## Ag3 Mg5 (space group Amm2)
PET-OMat-S (machine-learned potential) results
unit cell volume (Z = 2): 314.2 Å³

## Mg2 Pd1 Pt1 Te2 (space group P-4m2)
DFT (r2SCAN) results
unit cell volume (Z = 1): 128.6 Å³

## La1 Ni2 Pd3 (space group P6/mmm)
MACE-MPA-0 (machine-learned potential) results
unit cell volume (Z = 1): 104.1 Å³
volume per atom: 17.35 Å³

## K2 P2 Rb2 Zn1 (space group R-3m)
DFT (PBEsol) results
unit cell volume (hexagonal axes): 738.9 Å³
number of formula units Z: 3

## Hg2 S1 Se1 (space group P3m1)
DFT (PBE) results
unit cell volume: 115.6 Å³
number of atoms in the cell: 4

## Co2 Hf2 Zn1 (space group Immm)
DFT (r2SCAN) results
unit cell volume (10 atoms): 154.2 Å³

## La1 Mn1 Si2 Ti1 (space group I-4m2)
DFT (PBEsol) results
unit cell volume (10 atoms): 178.6 Å³
volume per atom: 17.86 Å³

## Ag1 Au1 Ca1 Mg1 Zn1 (space group C222_1)
PET-OMAD-S (machine-learned potential) results
unit cell volume (Z = 4): 412.4 Å³

## RbSc2NbO6 (space group R-3)
PBE0 results
unit cell volume (hexagonal axes, Z = 3): 516.9 Å³
volume per atom: 17.23 Å³

## tarapacaite (K2CrO4)
PBE+D3 results
unit cell volume (Z = 4): 470.1 Å³
volume per atom: 16.79 Å³

## Y2Sc6AlInN10 (space group Pm)
SevenNet-0 (machine-learned potential) results
unit cell volume: 239.4 Å³
number of formula units Z: 1

## Bi2 Mn1 Se2 Te2 (space group R-3m)
PET-OMat-S+D3(BJ) (machine-learned potential) results
unit cell volume (hexagonal axes, Z = 3): 595.6 Å³

## Si2O3H2 (space group R-3)
r²SCAN+D3(BJ) results
unit cell volume (hexagonal axes, 84 atoms): 1003 Å³

## Bi1 Ge2 Sb1 Te5 (space group Cm)
rev-vdW-DF2 results
unit cell volume: 592.3 Å³
number of atoms in the cell: 18
volume per atom: 32.90 Å³

## GaAl2As2P (space group Cm)
GFN1-xTB (tight binding) results
unit cell volume (Z = 2): 265.0 Å³

## Co4Ni2PtCu5 (space group Pmm2)
PET-OMat-S (machine-learned potential) results
unit cell volume (Z = 1): 140.8 Å³
volume per atom: 11.73 Å³

## H9 In1 N2 O8 P2 (space group Fdd2)
DFT (r2SCAN) results
unit cell volume (Z = 8): 1573 Å³

## Al1 Sc1 Te3 (space group R3m)
rev-vdW-DF2 results
unit cell volume (hexagonal axes): 460.5 Å³
number of atoms in the cell: 15

## Ca1 Cl9 Rb3 Sn2 (space group P-3m1)
r²SCAN+rVV10 results
unit cell volume: 487.8 Å³
number of formula units Z: 1

## A15 Mo3Pt (space group Pm-3n)
r²SCAN-L results
unit cell volume: 125.7 Å³
number of atoms in the cell: 8
volume per atom: 15.71 Å³

## Ag1 Sc1 Zn2 (space group Fm-3m)
HSE03 results
unit cell volume (Z = 4): 270.2 Å³
volume per atom: 16.89 Å³

## O32 P1 Pt8 Re1 S6 (space group P2)
DFT (r2SCAN) results
unit cell volume: 667.7 Å³
number of atoms in the cell: 48

## Si1 Te2 (space group Pa-3)
LDA+SOC results
unit cell volume: 299.9 Å³
number of formula units Z: 4
volume per atom: 24.99 Å³

## Ag2 S2 Si1 Te2 Zn1 (space group Cm)
hybrid DFT (HSE06) results
unit cell volume: 805.3 Å³
number of atoms in the cell: 32
volume per atom: 25.17 Å³